Simulation summary

Y4Hf3 (I4/mmm, tetragonal) by PET-OMat-S (machine-learned potential) -> cell volume (14 atoms) 384.9 Å³
Ca12Al14O33 (I-4, tetragonal) by vdW-DF3-opt2 -> unit cell volume (118 atoms) 1724 Å³
MgCd2CoO4 (R3m) by DFT-PBEsol (remark: not the ground state) -> cell volume (hexagonal axes, 24 atoms) 328.0 Å³
CaAuIn (Pnma, orthorhombic) by PET-OMAD-S (machine-learned potential) -> cell volume (12 atoms) 279.0 Å³, volume per atom 23.25 Å³
Heusler Ni2VSn (Fm-3m, cubic) by vdW-DF3-opt2 -> unit cell volume (16 atoms) 216.6 Å³
MnFe4Sb12 (Im-3, cubic) by DFT (r2SCAN) -> cell volume V (34 atoms) 774.2 Å³
IrIn2 (Fddd) by hybrid DFT (HSE06) -> volume of the conventional unit cell (Z = 16) 954.9 Å³
Mn2AlB2 MAB phase (Cmmm) by PET-OMat-S (machine-learned potential) -> conventional cell volume (10 atoms) 90.43 Å³
Ti5Ga2Sb2 (Cmce, orthorhombic) by DFT (r2SCAN) -> unit cell volume 654.8 Å³, number of atoms in the cell 36
VRh (P4/mmm, tetragonal) by hybrid DFT (HSE06) -> cell volume 26.35 Å³, number of atoms in the cell 2
LaTaN2O (Pmc2_1, orthorhombic) by DFT (r2SCAN) -> unit cell volume 133.4 Å³, number of atoms in the cell 10
GaAlNP (P3m1, trigonal) by PET-OMAD-S (machine-learned potential) -> cell volume V 121.8 Å³, number of formula units Z 2, volume per atom 15.22 Å³